DFT results

In<sub>3</sub>AlAs<sub>4</sub> [Pmm2]
functional: DFT-PBEsol
conventional cell volume: 214.1 Å³
number of formula units Z: 1

Li<sub>2</sub>InAlSeS<sub>3</sub> [P1]
functional: DFT-r2SCAN
conventional cell volume: 176.7 Å³
number of formula units Z: 1
volume per atom: 22.09 Å³